Computed values

| Compound | Space group | Functional | Remark | Result | experimental value |
|---|---|---|---|---|---|
| TlMnVBr6 | C2 | HSE | - | computed smallest valence-to-conduction band separation at the same k-point 1.86 eV; computed energy gap including spin-orbit interaction 1.71 eV | - |
| O4RuZr | No. 109 | HSE | - | computed smallest valence-to-conduction band separation at the same k-point 1.79 eV; mass density 6.09 g/cc; decomposition energy (negative if stable) 103 meV/atom | - |
| As4Ge2Sr3 | No. 15 | HSE | - | computed smallest valence-to-conduction band separation at the same k-point 1.21 eV; computed energy gap including spin-orbit interaction 1.19 eV | - |
| CaGa2Te4 | I422 | r²SCAN+rVV10 | - | computed smallest valence-to-conduction band separation at the same k-point 0.68 eV; computed energy gap including spin-orbit interaction 0.25 eV | - |
| monoclinic Cu3S3Sb | - | HSE | - | computed smallest valence-to-conduction band separation at the same k-point 1.88 eV; computed energy gap including spin-orbit interaction 1.74 eV; computed smallest same-k valence-to-conduction gap with SOC 1.83 eV | Cu3S3Sb (I-43m): band gap 1.0 eV (approximate); Cu3S3Sb (phase not stated): band gap 1.83 eV (approximate value) |
| AgCr2O8Tb | No. 119 | r²SCAN | 4f levels left out | computed smallest valence-to-conduction band separation at the same k-point 1.30 eV | - |
| AgO6TiW | No. 15 | HSE | - | computed smallest valence-to-conduction band separation at the same k-point 1.81 eV; computed energy gap including spin-orbit interaction 1.76 eV | - |
| In4SnTe4 | No. 82 | HSE | - | computed smallest valence-to-conduction band separation at the same k-point 1.27 eV | - |